Within DFT-r2SCAN, a configurationally random alloy of SrZr0.125Sn0.875O3 (I4/mcm, #140) (remark: The cell didn't keep the structure that is given, since the atoms of one kind of site moved 0.38 Å together and its atoms lie 0.29 Å (rms) from their sites, so its values are those of a distorted form) is found to have an average length of the zirconium–oxygen bonds in this structure of 2.08 Å and an average length of the tin–oxygen bonds in this structure of 2.06 Å.